Simulation summary

FeMn₂Sr₃O₉ (space group P3̄m1, no. 164) by r²SCAN+U -> r.m.s. amplitude of thermal vibration of O along the c-axis at T = 298 K 0.083 angstrom, r.m.s. amplitude of thermal vibration of O transverse to the c-axis at T = 298 K 0.083 angstrom
RuMgLa₂O₆ (space group R3̄, no. 148) by DFT-r2SCAN -> r.m.s. amplitude of thermal vibration of La along the c-axis at T = 298 K 0.083 angstrom, r.m.s. amplitude of thermal vibration of La transverse to the c-axis at T = 298 K 0.076 angstrom, r.m.s. amplitude of thermal vibration of Mg along the c-axis at T = 298 K 0.067 angstrom, r.m.s. amplitude of thermal vibration of Mg transverse to the c-axis at T = 298 K 0.069 angstrom, r.m.s. amplitude of thermal vibration of Ru along the c-axis at T = 298 K 0.056 angstrom, r.m.s. amplitude of thermal vibration of Ru transverse to the c-axis at T = 298 K 0.056 angstrom
Lu2SiO5 (space group P21/c) by DFT-r2SCAN -> O a-axis RMS displacement at 298 K 0.082 angstrom, RMS atomic displacement (O, b axis, 298 K) 0.073 angstrom, r.m.s. amplitude of thermal vibration of O along the c-axis at T = 298 K 0.082 angstrom
CrCo₃Mg₂S₈ (space group R3̄m, no. 166) by DFT-r2SCAN -> r.m.s. amplitude of thermal vibration of S along the c-axis at T = 298 K 0.080 angstrom, r.m.s. amplitude of thermal vibration of S transverse to the c-axis at T = 298 K 0.078 angstrom
CuS₂C₂N₂ (space group P1̄, no. 2) by r²SCAN+rVV10 -> Cu a-axis RMS displacement at 298 K 0.179 angstrom, RMS atomic displacement (Cu, b axis, 298 K) 0.120 angstrom, r.m.s. amplitude of thermal vibration of Cu along the c-axis at T = 298 K 0.179 angstrom, C a-axis RMS displacement at 298 K 0.159 angstrom, RMS atomic displacement (C, b axis, 298 K) 0.123 angstrom, r.m.s. amplitude of thermal vibration of C along the c-axis at T = 298 K 0.156 angstrom
FeSc2VO6 (space group P1) by r²SCAN+U -> Fe a-axis RMS displacement at 298 K 0.071 angstrom, RMS atomic displacement (Fe, b axis, 298 K) 0.071 angstrom, r.m.s. amplitude of thermal vibration of Fe along the c-axis at T = 298 K 0.081 angstrom, Sc a-axis RMS displacement at 298 K 0.066 angstrom, RMS atomic displacement (Sc, b axis, 298 K) 0.070 angstrom, r.m.s. amplitude of thermal vibration of Sc along the c-axis at T = 298 K 0.071 angstrom
Sr3FeRhO6 (space group R-3c) by r²SCAN+U -> r.m.s. amplitude of thermal vibration of Sr along the c-axis at T = 298 K 0.077 angstrom, r.m.s. amplitude of thermal vibration of Sr transverse to the c-axis at T = 298 K 0.072 angstrom, r.m.s. amplitude of thermal vibration of Fe along the c-axis at T = 298 K 0.065 angstrom, r.m.s. amplitude of thermal vibration of Fe transverse to the c-axis at T = 298 K 0.068 angstrom, r.m.s. amplitude of thermal vibration of Rh along the c-axis at T = 298 K 0.052 angstrom, r.m.s. amplitude of thermal vibration of Rh transverse to the c-axis at T = 298 K 0.056 angstrom
TbAsSe (space group Pnma, no. 62) by DFT-r2SCAN -> Se a-axis RMS displacement at 298 K 0.083 angstrom, RMS atomic displacement (Se, b axis, 298 K) 0.072 angstrom, r.m.s. amplitude of thermal vibration of Se along the c-axis at T = 298 K 0.073 angstrom